Calculations on orthorhombic W$_{2}$MoSi$_{6}$ [#21] with DFT (r2SCAN) yield an E$_{hull}$ of 57 meV atom⁻¹, an energy of cohesion of 5.82 eV/atom, a density of states at the Fermi level of 0.008 per eV per atom, a Sommerfeld constant without mass enhancement of 0.162 mJ/(mol K²), a crystallographic density D$_{x}$ of 8.75 g/cm^3 and a formation energy E$_{f}$ calculated with spin–orbit coupling (SOC) of -0.291 eV/atom. With DFT (r2SCAN), we obtain for orthorhombic LaNiAl$_{4}$ [#63] an E$_{hull}$ of 33 meV atom⁻¹, an energy of cohesion of 4.38 eV/atom, a density of states at the Fermi level of 0.33 per eV per atom, a Sommerfeld constant without mass enhancement of 4.68 mJ/(mol K²) and a crystallographic density D$_{x}$ of 4.61 g/cm^3. Calculations on orthorhombic ordered Rb$_{0.5}$Na$_{0.5}$NH$_{2}$ [#62] with r²SCAN+rVV10 yield an entropy of lattice vibrations at 50 K of 9.6 J/(mol K), an entropy of lattice vibrations at 100 K of 26.8 J/(mol K), an entropy of lattice vibrations at 200 K of 56.8 J/(mol K), an entropy of lattice vibrations at 298 K of 80.0 J/(mol K), an entropy of lattice vibrations at 600 K of 128.0 J/(mol K) and an entropy of lattice vibrations at 1000 K of 167.6 J/(mol K). Calculations on monoclinic MnNiSi$_{2}$ [#4] with DFT (r2SCAN) yield an E$_{hull}$ of 29 meV atom⁻¹, an energy of cohesion of 4.69 eV/atom, a density of states at the Fermi level of 0.18 per eV per atom, a Sommerfeld constant without mass enhancement of 1.68 mJ/(mol K²) and a crystallographic density D$_{x}$ of 6.26 g/cm^3. With DFT (r2SCAN), we obtain for orthorhombic Mn$_{6}$CoRu [#65] an E$_{hull}$ of 23 meV atom⁻¹, an energy of cohesion of 3.94 eV/atom, a density of states at the Fermi level of 0.35 per eV per atom, a Sommerfeld constant without mass enhancement of 6.56 mJ/(mol K²) and a crystallographic density D$_{x}$ of 7.55 g/cm^3. With r²SCAN, harmonic, at constant volume, we obtain for hexagonal ScW$_{2}$C$_{3}$ [#194] a r2SCAN harmonic phonon heat capacity at 298 K of 105.6 J/(mol K). With PBEsol+DMFT, we obtain for hexagonal Co$_{7}$Ag [#187] a Sommerfeld coefficient of 203.12 mJ/(mol K²). Calculations on HfTi2C [Cmmm] with PBEsol+DMFT at 600 K with a fixed double counting yield a DMFT magnetic-ion character of the band-edge states (lesser of the two edge values, 0 if there is no gap or a broad band defines it) of 0.00 % and an electronic heat capacity coefficient by DMFT of 8.52 mJ/(mol K²). With PBEsol+DMFT, we obtain for tetragonal WRh$_{4}$ [#87] a Sommerfeld coefficient of 16.830 mJ/(mol K²). With DFT (PBEsol), we obtain for trigonal magnesium germanium nitride (MgGeN2) [#156] a S(298.15 K) of 62.00 J/(mol K). With r²SCAN+rVV10, we obtain for hexagonal actinium chloride (AcCl3) [#176] a heat capacity at constant volume (50 K) of 32.4 J/(mol K), a heat capacity at constant volume (100 K) of 68.0 J/(mol K), a heat capacity at constant volume (200 K) of 90.0 J/(mol K), a heat capacity at constant volume (298 K) of 95.2 J/(mol K), a heat capacity at constant volume (600 K) of 98.4 J/(mol K) and a heat capacity at constant volume (1000 K) of 99.2 J/(mol K). Calculations on monoclinic KPbPu$_{2}$Cl$_{8}$ [#10] with r²SCAN+U yield an E$_{hull}$ of 98 meV atom⁻¹, a density of states at the Fermi level of 0.42 per eV per atom, a Sommerfeld constant without mass enhancement of 11.9 mJ/(mol K²), a crystallographic density D$_{x}$ of 4.31 g/cm^3 and a density of states at the Fermi level with spin-orbit coupling of 0.50 per eV per atom. With DFT (r2SCAN), we obtain for Ba2HfPdO6 [Fm-3m] a lowest zone-center optical phonon frequency (negative if imaginary) of 124.0 cm-1, a directionally averaged linear coefficient of thermal expansion (CTE) at 300 K of 7.833 ppm/°C, a Grüneisen γ(300 K) of 1.610, a C$_{p}$ at 300 K of 205.4 J/(mol K) and a S(298.15 K) of 227.5 J/(mol K). With r²SCAN+rVV10, we obtain for a-Sb$_{46}$Se$_{54}$ (remark: a learned potential made the glass) a S$_{vib}$(300 K) of 5.48 k_B per atom and a zero-point vibrational energy of 21.2 meV atom⁻¹. Calculations on cubic TiAuGa [#216] with PET-OMAD-S (machine-learned potential) yield a lowest zone-center optical phonon frequency (negative if imaginary) of 185.9 cm-1, a directionally averaged linear coefficient of thermal expansion (CTE) at 300 K of 8.485 ppm/°C, a Grüneisen γ(300 K) of 1.491, a C$_{p}$ at 300 K of 71.01 J/(mol K) and a S(298.15 K) of 98.52 J/(mol K). With DFT (r2SCAN), we obtain for tetragonal Ca$_{5}$Si$_{3}$ [#140] a heat capacity at constant pressure (T = 300 K) of 192.0 J/(mol K), a specific heat c at T = 300 K of 0.673 J g⁻¹ K⁻¹ and an electronic specific heat C$_{el}$ of 1.6 J/(mol K). Calculations on tetragonal PtNiGe [#129] with PBEsol+DMFT yield a Sommerfeld coefficient of 0.939 mJ/(mol K²). Calculations on orthorhombic ScRh$_{5}$ [#65] with PBEsol+DMFT yield a Sommerfeld coefficient of 18.732 mJ/(mol K²). With PBEsol+DMFT, we obtain for IrCuO3 [C2/m] a Sommerfeld coefficient of 15.350 mJ/(mol K²). Calculations on amorphous Ti67Si21Hf12 oxide with r²SCAN+rVV10 (remark: a learned potential made the glass) yield a S$_{vib}$(300 K) of 2.00 k_B per atom and a zero-point vibrational energy of 80.6 meV atom⁻¹. Calculations on the (110) surface of Hf3FeRh2 [P4/mmm] (8.8 Å film) with PBEsol+DMFT yield a Sommerfeld coefficient of 12.078 mJ/(mol K²). Calculations on tetragonal Y$_{2}$PdAu [#123] with DFT (r2SCAN) yield an E$_{hull}$ of 47 meV atom⁻¹, an energy of cohesion of 4.84 eV/atom, a density of states at the Fermi level of 0.67 per eV per atom, a Sommerfeld constant without mass enhancement of 6.36 mJ/(mol K²), a crystallographic density D$_{x}$ of 8.98 g/cm^3 and a formation energy E$_{f}$ calculated with spin–orbit coupling (SOC) of -0.908 eV/atom. With DFT (r2SCAN), we obtain for TiNb6Rh [Cmmm] an E$_{hull}$ of 78 meV atom⁻¹, an energy of cohesion of 6.23 eV/atom, a density of states at the Fermi level of 1.03 per eV per atom, a Sommerfeld constant without mass enhancement of 19.36 mJ/(mol K²) and a crystallographic density D$_{x}$ of 8.55 g/cm^3. With DFT (r2SCAN), we obtain for monoclinic DyNi2B2 [C2/c, no. 15] an E$_{hull}$ of 0.0 meV atom⁻¹, a density of states at the Fermi level of 0.44 per eV per atom, a Sommerfeld constant without mass enhancement of 5.20 mJ/(mol K²) and a crystallographic density D$_{x}$ of 8.39 g/cm^3. Calculations on trigonal ZnLaNi$_{2}$As$_{2}$ [#164] with PBEsol+DMFT yield a Sommerfeld coefficient of 9.162 mJ/(mol K²). Calculations on NbIr3 [Pm-3m] with PBEsol+DMFT yield a Sommerfeld coefficient of 3.428 mJ/(mol K²). Calculations on tetragonal BaAu$_{4}$Zn$_{2}$ [#139] with DFT (r2SCAN) yield an E$_{hull}$ of 106 meV atom⁻¹, an energy of cohesion of 3.09 eV/atom, a density of states at the Fermi level of 0.24 per eV per atom, a Sommerfeld constant without mass enhancement of 3.99 mJ/(mol K²), a crystallographic density D$_{x}$ of 12.47 g/cm^3 and a formation energy E$_{f}$ calculated with spin–orbit coupling (SOC) of -0.415 eV/atom. With PBEsol+DMFT, we obtain for rhombohedral VSeS [#166] a Sommerfeld coefficient of 9.882 mJ/(mol K²). Calculations on orthorhombic LiB$_{13}$C$_{2}$ [#74] with DFT (r2SCAN) yield a heat capacity at constant volume (50 K) of 5 J/(mol K), a heat capacity at constant volume (100 K) of 26 J/(mol K), a heat capacity at constant volume (200 K) of 99 J/(mol K), a heat capacity at constant volume (298 K) of 179 J/(mol K), a heat capacity at constant volume (600 K) of 310 J/(mol K) and a heat capacity at constant volume (1000 K) of 363 J/(mol K). With PBEsol+DMFT, we obtain for tetragonal NbCo$_{2}$Al$_{3}$ (110) [#123] (thickness t = 4.0 Å) a Sommerfeld coefficient of 13.560 mJ/(mol K²). With DFT (r2SCAN), we obtain for tetragonal Sc$_{2}$ZrZn$_{2}$ [#127] an E$_{hull}$ of 94 meV atom⁻¹, an energy of cohesion of 3.57 eV/atom, a density of states at the Fermi level of 0.78 per eV per atom, a Sommerfeld constant without mass enhancement of 9.15 mJ/(mol K²) and a crystallographic density D$_{x}$ of 5.20 g/cm^3. Calculations on cubic TiVRuSn [#216] with DFT (r2SCAN) yield an E$_{hull}$ of 0.0 meV atom⁻¹, an energy of cohesion of 5.22 eV/atom, a density of states at the Fermi level of 0.04 per eV per atom, a Sommerfeld constant without mass enhancement of 0.36 mJ/(mol K²), a crystallographic density D$_{x}$ of 8.31 g/cm^3 and a formation energy E$_{f}$ calculated with spin–orbit coupling (SOC) of -0.487 eV/atom.